CsGeS2Te (space group #1) / GGA-PBEsol (remark: doubtful: two programs disagree under PBEsol) / conduction-band effective mass 0.60 m₀
Sc2Zn5Sn (space group Cmcm) / r²SCAN / 3d orbital population per Sc atom (occupied states) 2.1 / occupied Sc 3d band center relative to the Fermi level -1.62 eV / 3d orbital population per Zn atom (occupied states) 10 / occupied Zn 3d band center relative to the Fermi level -7.55 eV / 5s orbital population per Sn atom (occupied states) 1.5 / occupied Sn 5s band center relative to the Fermi level -7.93 eV
Sc6MgMn2 (space group Immm) / r²SCAN / dNN(Mn–Mn) 2.29 Å / minimum Sc–Mn interatomic distance 2.70 Å / minimum Sc–Mg interatomic distance 3.02 Å
BaO8P2Pa (space group #15) / r²SCAN / 5p orbital population per Ba atom (occupied states) 6.0 / centre of gravity of the occupied Ba 5p states with respect to the top of the valence band -13.62 eV / 6d orbital population per Pa atom (occupied states) 1.4 / centre of gravity of the occupied Pa 6d states with respect to the top of the valence band -7.08 eV / 5f orbital population per Pa atom (occupied states) 1.7 / centre of gravity of the occupied Pa 5f states with respect to the top of the valence band -2.06 eV
BaCrSn2F8 (space group P-1) / r²SCAN+U+rVV10 / magnetization M 0.0 μB per atom
Co5Cu4Ge2Sb (space group #156) / OFR2 / theoretical VBM–CBM gap 0.0 eV
Pd2HfS6 (space group P-3m1), start: r²SCAN, carriers: electrons / G₀W₀@r²SCAN / G₀W₀ conduction-band effective mass in the light-mass direction 0.45 m₀ / largest principal electron effective mass (G₀W₀) 4.63 m₀ / assured electron density-of-states effective mass (G0W0) 2.44 m₀ / G0W0 Fermi surface complexity factor for electrons 10.0 / assured Fermi surface complexity factor for electrons from G0W0 8
AlAs3Ca3 (space group #64) / r²SCAN+rVV10 / formation energy per atom -1.2 eV per atom
C12H12Br2CuN2O3 (space group #2) / r²SCAN+rVV10 / hole effective mass mh* at 5° from [010] 29 m₀
Ag2RhZr (space group #139) / r²SCAN / unscreened plasma frequency 4.42 eV / rms electron group velocity at EF 7.06 ×10⁵ m/s / ρλ 18.9 ×10⁻¹⁶ Ω m² / minimum plasma energy ħω_p 3.04 eV / ħω_p (max) 4.97 eV / ρ0λ along the best axis 14.8 ×10⁻¹⁶ Ω m²
Br4Cs2Fe (space group #2) / HSE / theoretical VBM–CBM gap 3.6 eV
MnRh2S4 (space group #141), aluminum atom occupying a rhodium lattice site (Al_Rh), 1 in every 8 substituted / DFT-LDA (remark: doubtful: it includes the strain energy of another functional's geometry) / ΔE_sub -1.7 eV